Calculated properties

Within revPBE, PbSrRu₂O₆ (Imm2, #44) is found to have a unit-cell volume (20 atoms) of 257.2 Å³ and a volume per atom of 12.86 Å³. Within GGA-PBEsol, PtNiCu (P3m1, #156) is found to have a unit-cell volume (3 atoms) of 37.73 Å³ and a volume per atom of 12.58 Å³. Within GGA-PBEsol, La₅YSc₂O₁₂ (P1, #1) is found to have a unit cell volume (Z = 1) of 314.9 Å³ and a volume per atom of 15.74 Å³. Within PET-OMat-S (machine-learned potential), CoCuAl2 (Imm2) is found to have a unit-cell volume of 100.3 Å³ and a number of formula units Z of 2. copper metasilicate (Pmc2₁, #26) was studied in r²SCAN+U, where its unit cell volume (20 atoms) equals 228.8 Å³. Within r²SCAN, YAu₂Cd (Fm-3m, #225) is found to have a unit cell volume of 332.5 Å³ and a number of atoms in the cell of 16. CaNi₂Cr₂O₈ (P1, #1) was studied in PBE+U, where its unit-cell volume equals 157.4 Å³, its number of formula units Z equals 1 and its volume per atom equals 12.11 Å³. Within mBEEF, Au3In (Pm-3m) is found to have a conventional cell volume of 71.49 Å³ and a number of atoms in the cell of 4. BiMg2VO6 (Cmcm) was studied in r²SCAN+rVV10, where its unit cell volume (40 atoms) equals 523.2 Å³. Within GGA-PBEsol, PdCd₂Al (Pm, #6) is found to have a unit-cell volume (Z = 2) of 146.1 Å³. Al3InAs4 (P-43m) was studied in GFN1-xTB (tight binding), where its unit-cell volume (8 atoms) equals 180.8 Å³. rocksalt niobium monocarbide was studied in sX-LDA, where its volume of the unit cell equals 87.32 Å³ and its number of formula units Z equals 4. Within r²SCAN, Sn₂STe (P4/mmm, #123) is found to have a unit cell volume of 115.0 Å³ and a number of formula units Z of 1. Within GGA-PBEsol, Pd₅CdAs (P4/mmm, #123) is found to have a conventional cell volume of 110.3 Å³, a number of atoms in the cell of 7 and a volume per atom of 15.75 Å³. Within MACE-MPA-0 (machine-learned potential), V₃Al (Pm-3n, #223) is found to have a unit cell volume (Z = 2) of 110.9 Å³. MgGeO3 (P4mm) was studied in LDA, where its cell volume equals 54.55 Å³ and its number of formula units Z equals 1.